{"formula": "TiV₂O₄", "sg": "Imma", "case": "start: r²SCAN+U", "xc": "spin-polarised G0W0 from r2SCAN+U (with PBEsol+U's spin-orbit coupling added)", "spin splitting of the conduction band edge (G0W0 on r2SCAN+U with SOC) [eV]": 0.21, "onset of empty d states above the conduction band bottom in r2SCAN+U-based G0W0 with spin-orbit interaction [eV]": 0.00}